First-principles data

Co₅Fe₃ (No. 229) | r2SCAN | reflection dip wavelength λ_dip 580 nm | minimum reflectance of the dip 50 %
As₄Mo (No. 15) | r2SCAN | reflection dip wavelength λ_dip 600 nm | minimum reflectance of the dip 43 %
Hf₂S₄Sr (No. 63) | r2SCAN | reflection dip wavelength λ_dip 470 nm | minimum reflectance of the dip 21 %
NNaTl (No. 12) | r2SCAN | reflection dip wavelength λ_dip 500 nm | minimum reflectance of the dip 58 %